Calculated properties

PtAs2 (Pa-3) by PET-MAD-S 1.6 (machine-learned potential) -> conventional cell volume (Z = 4) 218.3 Å³
ordered ZnSe0.5Te0.5 (Cm) by DFT-HSE06 -> volume of the conventional unit cell 415.6 Å³, number of atoms in the cell 16, volume per atom 25.98 Å³
GaPd2RhSc4 (R-3m) by DFT-PBEsol -> unit cell volume (hexagonal axes) 417.8 Å³, number of formula units Z 3, volume per atom 17.41 Å³
MgZn4InAlO8 (Pm) by DFT-r2SCAN -> cell volume V 345.3 Å³, number of formula units Z 2